DFT results

Ba3AsClBr2 (P4/mmm)
functional: PBEsol
volume of the conventional unit cell (Z = 1): 271.0 Å³
volume per atom: 38.71 Å³

Cs$_{2}$CrCl$_{5}$·4H$_{2}$O (C2/c, #15)
functional: r2SCAN+U
unit cell volume: 1454 Å³
number of formula units Z: 4
volume per atom: 18.18 Å³

1T-titanium diselenide (P-3m1, #164)
functional: optB88-vdW
cell volume (Z = 1): 67.76 Å³

L11 PtCu (R-3m)
functional: WC
cell volume (hexagonal axes): 80.83 Å³
number of formula units Z: 3

GaMn$_{4}$Zn$_{4}$ (I4/mmm, #139)
functional: r2SCAN
cell volume V (Z = 2): 255.1 Å³

Ag$_{4}$BaSb$_{4}$Sr$_{3}$ (C2/m, #12)
functional: PBEsol
volume of the conventional unit cell: 675.9 Å³
number of atoms in the cell: 24

FeK$_{2}$Li$_{3}$O$_{4}$ (P2$_{1}$/c, #14)
functional: r2SCAN+U
unit-cell volume (40 atoms): 496.0 Å³
volume per atom: 12.40 Å³

Cl$_{2}$Po (Fm-3m, #225)
functional: PBEsol+SOC
unit cell volume: 353.2 Å³
number of formula units Z: 4

Ag$_{2}$AuCl$_{6}$K$_{3}$ (C2/m, #12)
functional: r2SCAN
cell volume (Z = 2): 886.6 Å³

HfS$_{4}$Se (P-1, #2)
functional: SevenNet-l3i5+D3(BJ) (machine-learned potential)
remark: doubtful: it relaxed to a cell whose proportions differ from the given one's by over 8%
cell volume V: 121.4 Å³
number of atoms in the cell: 6

mercury tungstate (C2/c, #15)
functional: HSE06
volume of the conventional unit cell (24 atoms): 359.0 Å³
volume per atom: 14.96 Å³

AuGaU (P6$_{3}$/mmc, #194)
functional: SevenNet-0 (machine-learned potential)
cell volume V: 118.5 Å³
number of formula units Z: 2
volume per atom: 19.75 Å³

HgZn2Te3 (Imm2)
functional: HSE06
volume of the conventional unit cell (12 atoms): 370.9 Å³

AlB$_{3}$N$_{4}$ (Pmm2, #25)
functional: PET-OMAD-S+D3(BJ) (machine-learned potential)
cell volume V (Z = 1): 76.67 Å³
volume per atom: 9.584 Å³

Cl$_{8}$HgMg$_{3}$ (R-3m, #166)
functional: r2SCAN+rVV10
volume of the unit cell (hexagonal axes): 832.0 Å³
number of atoms in the cell: 36

Fe$_{2}$Mn (Fmmm, #69)
functional: PET-OMat-S (machine-learned potential)
unit cell volume: 134.8 Å³
number of atoms in the cell: 12

BiSeTeTl (P-6m2, #187)
functional: BEEF-vdW
cell volume V: 278.4 Å³
number of formula units Z: 2

cubic perovskite STO
functional: SevenNet-l3i5 (machine-learned potential)
unit cell volume: 61.34 Å³
number of formula units Z: 1

CdMg$_{4}$S$_{6}$Sn (P2/m, #10)
functional: PET-OMat-S (machine-learned potential)
unit cell volume: 234.9 Å³
number of atoms in the cell: 12
volume per atom: 19.57 Å³

Al$_{7}$Ir (Pmmm, #47)
functional: r2SCAN+SOC
cell volume V (Z = 1): 121.1 Å³

Ca$_{10}$CoCr$_{9}$O$_{40}$ (C2, #5)
functional: r2SCAN+U
cell volume V (120 atoms): 1640 Å³
volume per atom: 13.67 Å³

Cu$_{3}$RhSc$_{4}$ (P4/mmm, #123)
functional: MACE-MPA-0 (machine-learned potential)
conventional cell volume: 137.3 Å³
number of atoms in the cell: 8

In$_{2}$Te$_{9}$Zn$_{7}$ (R3m, #160)
functional: r2SCAN
volume of the unit cell (hexagonal axes): 3159 Å³
number of formula units Z: 6

W2GeSi3 (P21/m)
functional: PET-OMAD-S (machine-learned potential)
unit cell volume: 165.1 Å³
number of atoms in the cell: 12
volume per atom: 13.76 Å³

silicon nitride imide (Cmc2$_{1}$, #36)
functional: r2SCAN
unit cell volume (24 atoms): 240.2 Å³

LaReIn5 (P4/mmm)
functional: TM
volume of the conventional unit cell: 168.1 Å³
number of formula units Z: 1
volume per atom: 24.01 Å³

GeO$_{4}$Si (P6$_{3}$, #173)
functional: WC
unit cell volume (12 atoms): 201.4 Å³
volume per atom: 16.79 Å³

AlHg$_{2}$ (Cmmm, #65)
functional: HSE06
cell volume V (Z = 4): 269.0 Å³

indium nitride (Pm-3n, #223)
functional: r2SCAN+rVV10
unit cell volume: 227.6 Å³
number of atoms in the cell: 12

Ta3B2 (P4/mbm)
functional: PET-OMat-S (machine-learned potential)
cell volume V (Z = 2): 127.3 Å³

BN (F-43m)
functional: LDA
unit-cell volume (8 atoms): 45.94 Å³

GaSbTi$_{6}$ (P-6m2, #187)
functional: PBE
conventional cell volume (Z = 1): 137.0 Å³